First-principles data

formula & space group & theory & result \\
\hline
tetragonal Al1 Au2 Ca1 Ga1 & P4/nmm, No. 129 & r²SCAN & unit cell volume 202.1 Å³; number of formula units Z 2 \\
orthorhombic Cu4 Sc3 Si4 & Immm, No. 71 & PBEsol & cell volume 321.6 Å³; number of atoms in the cell 22 \\
trigonal ordered Sn$_{0.5}$Ge$_{0.5}$ & P$\bar{3}$m1, No. 164 & PET-MAD-S 1.6 (machine-learned potential) & conventional cell volume (4 atoms) 117.9 Å³ \\
hexagonal C1 Cd1 F1 K1 O3 & P$\bar{6}$m2, No. 187 & r²SCAN & conventional cell volume (7 atoms) 97.42 Å³ \\
rhombohedral Ge1 Sb2 Te4 & R3m, No. 160 & rev-vdW-DF2 & unit cell volume (hexagonal axes, 21 atoms) 655.1 Å³ \\
orthorhombic O4 Si1 Ti1 & Cmmm, No. 65 & PBE & conventional cell volume (Z = 2) 112.2 Å³; volume per atom 9.350 Å³ \\
orthorhombic Cs1 S1 & Immm, No. 71 & PBE & volume of the conventional unit cell 352.6 Å³; number of atoms in the cell 8 \\
orthorhombic Bi5 In1 Sr2 & Cmmm, No. 65 & r²SCAN & volume of the unit cell 507.1 Å³; number of atoms in the cell 16 \\